AuCd (P63/mmc) | PBEsol | cell volume V (4 atoms): 86.79 Å³ | volume per atom: 21.70 Å³